Computed values

Compound & Theory & Remark & Result \\
\hline
a-Si23.7Zr6.8La5.4O53.8N10.2 & r²SCAN+rVV10 & a learned potential made the glass & harmonic heat capacity (100 K) 0.203 J/(g K); harmonic heat capacity (150 K) 0.311 J/(g K); harmonic heat capacity (200 K) 0.400 J/(g K); harmonic heat capacity (250 K) 0.473 J/(g K); harmonic heat capacity (300 K) 0.532 J/(g K); harmonic heat capacity (400 K) 0.619 J/(g K) \\
a-Al26.4Ge5.4Si3.4B3.1O61.8 & r²SCAN+rVV10 & a learned potential made the glass & harmonic heat capacity (100 K) 0.224 J/(g K); harmonic heat capacity (150 K) 0.379 J/(g K); harmonic heat capacity (200 K) 0.514 J/(g K); harmonic heat capacity (250 K) 0.626 J/(g K); harmonic heat capacity (300 K) 0.716 J/(g K); harmonic heat capacity (400 K) 0.843 J/(g K) \\
amorphous Si88Ti7Al5 oxide & r²SCAN+rVV10 & a learned potential made the glass & harmonic heat capacity (100 K) 0.262 J/(g K); harmonic heat capacity (150 K) 0.411 J/(g K); harmonic heat capacity (200 K) 0.536 J/(g K); harmonic heat capacity (250 K) 0.641 J/(g K); harmonic heat capacity (300 K) 0.730 J/(g K); harmonic heat capacity (400 K) 0.865 J/(g K) \\
amorphous molybdenum-titanium-nitrogen (58 at.% Mo, 9 at.% Ti and 33 at.% N) & r2SCAN & a learned potential made the glass; some cells are partly ordered & harmonic heat capacity (100 K) 0.158 J/(g K); harmonic heat capacity (150 K) 0.224 J/(g K); harmonic heat capacity (200 K) 0.268 J/(g K); harmonic heat capacity (250 K) 0.298 J/(g K); harmonic heat capacity (300 K) 0.319 J/(g K); harmonic heat capacity (400 K) 0.344 J/(g K) \\
amorphous Hf50Mg50 oxide & r²SCAN+rVV10 & a learned potential made the glass & harmonic heat capacity (100 K) 0.142 J/(g K); harmonic heat capacity (150 K) 0.224 J/(g K); harmonic heat capacity (200 K) 0.289 J/(g K); harmonic heat capacity (250 K) 0.338 J/(g K); harmonic heat capacity (300 K) 0.374 J/(g K); harmonic heat capacity (400 K) 0.418 J/(g K) \\
amorphous Ge2As3Se5 & r²SCAN+rVV10 & a learned potential made the glass & harmonic heat capacity (100 K) 0.219 J/(g K); harmonic heat capacity (150 K) 0.266 J/(g K); harmonic heat capacity (200 K) 0.289 J/(g K); harmonic heat capacity (250 K) 0.301 J/(g K); harmonic heat capacity (300 K) 0.308 J/(g K); harmonic heat capacity (400 K) 0.316 J/(g K) \\
amorphous arsenic-tellurium-selenium-sulfur (16 at.% As, 10 at.% Te, 48 at.% Se and 26 at.% S) & r²SCAN+rVV10 & a learned potential made the glass & harmonic heat capacity (100 K) 0.237 J/(g K); harmonic heat capacity (150 K) 0.283 J/(g K); harmonic heat capacity (200 K) 0.307 J/(g K); harmonic heat capacity (250 K) 0.321 J/(g K); harmonic heat capacity (300 K) 0.329 J/(g K); harmonic heat capacity (400 K) 0.338 J/(g K) \\
a-Si18.8Al10.1B7.2O63.8 & r²SCAN+rVV10 & a learned potential made the glass & harmonic heat capacity (100 K) 0.270 J/(g K); harmonic heat capacity (150 K) 0.428 J/(g K); harmonic heat capacity (200 K) 0.563 J/(g K); harmonic heat capacity (250 K) 0.677 J/(g K); harmonic heat capacity (300 K) 0.773 J/(g K); harmonic heat capacity (400 K) 0.919 J/(g K) \\
a-Si26.2Mg5.4Y4.3O64.2 & r²SCAN+rVV10 & a learned potential made the glass & harmonic heat capacity (100 K) 0.253 J/(g K); harmonic heat capacity (150 K) 0.397 J/(g K); harmonic heat capacity (200 K) 0.514 J/(g K); harmonic heat capacity (250 K) 0.610 J/(g K); harmonic heat capacity (300 K) 0.689 J/(g K); harmonic heat capacity (400 K) 0.805 J/(g K) \\
amorphous Si65Ca19B16 oxynitride with 38% N & r²SCAN+rVV10 & a learned potential made the glass & harmonic heat capacity (500 K) 0.964 J/(g K); harmonic heat capacity (600 K) 1.03 J/(g K) \\
a-Si30.6Ca10.5Al2.6O18N38.3 & r²SCAN+rVV10 & a learned potential made the glass & harmonic heat capacity (100 K) 0.220 J/(g K); harmonic heat capacity (150 K) 0.370 J/(g K); harmonic heat capacity (200 K) 0.500 J/(g K); harmonic heat capacity (250 K) 0.610 J/(g K); harmonic heat capacity (300 K) 0.700 J/(g K); harmonic heat capacity (400 K) 0.834 J/(g K) \\
a-Si29.5Zr9.8O24.9N35.8 & r²SCAN+rVV10 & a learned potential made the glass & harmonic heat capacity (500 K) 0.762 J/(g K); harmonic heat capacity (600 K) 0.810 J/(g K) \\
a-La15.9Ga13.7Nb7.4O63 & r²SCAN+rVV10 & a learned potential made the glass & harmonic heat capacity (500 K) 0.464 J/(g K); harmonic heat capacity (600 K) 0.478 J/(g K) \\
amorphous Ge2Sb2Se5 & r²SCAN+rVV10 & a learned potential made the glass & harmonic heat capacity (500 K) 0.282 J/(g K); harmonic heat capacity (600 K) 0.283 J/(g K) \\
amorphous boron-carbon (55 at.% B and 45 at.% C, ρ = 1.719 g/cm³) & r²SCAN+rVV10 & a learned potential made the glass & harmonic heat capacity (100 K) 0.201 J/(g K); harmonic heat capacity (150 K) 0.408 J/(g K); harmonic heat capacity (200 K) 0.630 J/(g K); harmonic heat capacity (250 K) 0.842 J/(g K); harmonic heat capacity (300 K) 1.03 J/(g K); harmonic heat capacity (400 K) 1.34 J/(g K) \\
a-Si0.311C0.689:H (39 at.% H, ρ = 1.984 g/cm³) & r²SCAN+rVV10 & a learned potential made the glass & harmonic heat capacity (500 K) 1.39 J/(g K); harmonic heat capacity (600 K) 1.54 J/(g K) \\
amorphous tantalum-cobalt-aluminum-silicon alloy (61 at.% Ta, 22 at.% Co, 9 at.% Al and 8 at.% Si) & r2SCAN & a learned potential made the glass; some cells are partly ordered & harmonic heat capacity (100 K) 0.124 J/(g K); harmonic heat capacity (150 K) 0.153 J/(g K); harmonic heat capacity (200 K) 0.168 J/(g K); harmonic heat capacity (250 K) 0.177 J/(g K); harmonic heat capacity (300 K) 0.182 J/(g K); harmonic heat capacity (400 K) 0.187 J/(g K) \\
a-Al32.5Mg10.8O51N5.7 & r²SCAN+rVV10 & a learned potential made the glass & harmonic heat capacity (100 K) 0.236 J/(g K); harmonic heat capacity (150 K) 0.417 J/(g K); harmonic heat capacity (200 K) 0.576 J/(g K); harmonic heat capacity (250 K) 0.706 J/(g K); harmonic heat capacity (300 K) 0.808 J/(g K); harmonic heat capacity (400 K) 0.947 J/(g K) \\
amorphous germanium-silicon-arsenic-selenium (19 at.% Ge, 22 at.% Si, 29 at.% As and 30 at.% Se) & r²SCAN+rVV10 & a learned potential made the glass & harmonic heat capacity (500 K) 0.369 J/(g K); harmonic heat capacity (600 K) 0.372 J/(g K) \\
amorphous Co76P24 & r2SCAN & a learned potential made the glass & harmonic heat capacity (500 K) 0.458 J/(g K); harmonic heat capacity (600 K) 0.464 J/(g K) \\
a-Si0.289C0.373N0.337:H (17 at.% H, ρ = 2.571 g/cm³) & r²SCAN+rVV10 & a learned potential made the glass & harmonic heat capacity (500 K) 1.15 J/(g K); harmonic heat capacity (600 K) 1.26 J/(g K) \\
a-Si0.88Ti0.12Ox & r²SCAN+rVV10 & a learned potential made the glass; the cells have voids & harmonic heat capacity (100 K) 0.259 J/(g K); harmonic heat capacity (150 K) 0.405 J/(g K); harmonic heat capacity (200 K) 0.529 J/(g K); harmonic heat capacity (250 K) 0.633 J/(g K); harmonic heat capacity (300 K) 0.721 J/(g K); harmonic heat capacity (400 K) 0.854 J/(g K) \\
amorphous germanium-antimony-tellurium-selenium (25 at.% Ge, 14 at.% Sb, 6 at.% Te and 55 at.% Se) & r²SCAN+rVV10 & a learned potential made the glass & harmonic heat capacity (500 K) 0.284 J/(g K); harmonic heat capacity (600 K) 0.286 J/(g K) \\
a-Sn22Ga11.6Zn2.5O63.9 & r²SCAN+rVV10 & a learned potential made the glass & harmonic heat capacity (100 K) 0.167 J/(g K); harmonic heat capacity (150 K) 0.252 J/(g K); harmonic heat capacity (200 K) 0.319 J/(g K); harmonic heat capacity (250 K) 0.369 J/(g K); harmonic heat capacity (300 K) 0.406 J/(g K); harmonic heat capacity (400 K) 0.454 J/(g K) \\
amorphous Fe60B20Ni20 & r2SCAN & a learned potential made the glass & harmonic heat capacity (500 K) 0.496 J/(g K); harmonic heat capacity (600 K) 0.505 J/(g K) \\